DFT results

orthorhombic Ti₂Mg₃O₇ (Cmc2₁, #36) by r²SCAN → electron–LO-phonon coupling constant αe 4.14, polaronic binding energy of a conduction electron 353 meV, effective mass of the electron polaron 9.1 m₀, valence-band Fröhlich constant 3.80, polaron binding energy for holes 334 meV, mean longitudinal optical phonon energy 81 meV
ZrSi2O6 (C2/c) by r²SCAN → electron–LO-phonon coupling constant αe 7.46, mean longitudinal optical phonon energy 87 meV
trigonal Ba₃Ge₆O₁₂N₂ (P-3, #147) by r²SCAN → electron–LO-phonon coupling constant αe 2.72, polaronic binding energy of a conduction electron 117 meV, effective mass of the electron polaron 0.72 m₀, valence-band Fröhlich constant 6.70, mean longitudinal optical phonon energy 41 meV
vacancy-ordered double perovskite rubidium hexachlorozirconate (Fm-3m, #225) by r2SCAN+rVV10 and r2SCAN → electron–LO-phonon coupling constant αe 7.96, valence-band Fröhlich constant 7.27, mean longitudinal optical phonon energy 22 meV